DFT results

Within DFT (r2SCAN), La2In2Sn (space group Cmcm) is found to have a spin contribution to the total magnetic moment with SOC of 0.37 μB per formula unit.
Within DFT (r2SCAN), YRh5Sn2 (space group Immm) is found to have a spin contribution to the total magnetic moment with SOC of 0.83 μB per formula unit.
Within DFT (r2SCAN), Mn2SnS4 (space group P2/m) is found to have a spin contribution to the total magnetic moment with SOC of 8.20 μB per formula unit.
Sr8In2Sn (space group C2/m) was studied in DFT (r2SCAN), where its spin contribution to the total magnetic moment with SOC equals 1.85 μB per formula unit.
Within r2SCAN+rVV10, Ba4PdTeI2 (space group P2/m) is found to have a spin contribution to the total magnetic moment with SOC of 1.65 μB per formula unit.
Within r2SCAN+rVV10, Ba8RhIr2 (space group C2/m) is found to have a spin contribution to the total magnetic moment with SOC of 0.69 μB per formula unit.
Within DFT (r2SCAN), TiRh2Sn2 (space group Pmmn) is found to have a spin contribution to the total magnetic moment with SOC of 0.34 μB per formula unit.
Rb4U3O10 (space group Cmmm) was studied in r2SCAN+U, where its spin contribution to the total magnetic moment with SOC equals 0.94 μB per formula unit.
Within r2SCAN+rVV10, Ti3Te4 (space group C2/m) is found to have a spin contribution to the total magnetic moment with SOC of 0.67 μB per formula unit.
Sc2Sn (space group Cmcm) was studied in DFT (r2SCAN), where its spin contribution to the total magnetic moment with SOC equals 0.24 μB per formula unit.
Fr2In(IO3)6 (space group R-3) was studied in DFT (r2SCAN), where its spin contribution to the total magnetic moment with SOC equals 0.98 μB per formula unit.
Within DFT (r2SCAN), Ta3Mn4Ga (space group P4/mmm) is found to have a spin contribution to the total magnetic moment with SOC of 5.73 μB per formula unit.
Y4IrSe2 (space group Cmcm) was studied in r2SCAN+rVV10, where its spin contribution to the total magnetic moment with SOC equals 0.33 μB per formula unit.
Within r2SCAN+rVV10, Ti3AsTe3 (space group P63/m) is found to have a spin contribution to the total magnetic moment with SOC of 0.94 μB per formula unit.
Sr3TaO6 (space group P21/c) was studied in DFT (r2SCAN), where its spin contribution to the total magnetic moment with SOC equals 1.00 μB per formula unit.
Within DFT (r2SCAN), WCrB (space group Pmma) is found to have a spin contribution to the total magnetic moment with SOC of 0.42 μB per formula unit.
Within DFT (r2SCAN), ScHf4In (space group Cmmm) is found to have a spin contribution to the total magnetic moment with SOC of 0.43 μB per formula unit.
Sc5GaSb2 (space group I4/mcm) was studied in DFT (r2SCAN), where its spin contribution to the total magnetic moment with SOC equals 4.05 μB per formula unit.
Within DFT (r2SCAN), ZrTi2PtN (space group P4/mmm) is found to have a spin contribution to the total magnetic moment with SOC of 0.39 μB per formula unit.
Within r2SCAN+rVV10, BaSrPtGa (space group R3m) is found to have a spin contribution to the total magnetic moment with SOC of 0.17 μB per formula unit.
Y6AuSb2 (space group P-62m) was studied in r2SCAN+rVV10, where its spin contribution to the total magnetic moment with SOC equals 5.05 μB per formula unit.
Within DFT (r2SCAN), Ra2Cu3O4Cl2 (space group I4/mmm) is found to have a spin contribution to the total magnetic moment with SOC of 0.93 μB per formula unit.
Sb5(PO4)6 (space group P1) was studied in DFT (r2SCAN), where its spin contribution to the total magnetic moment with SOC equals 1.00 μB per formula unit.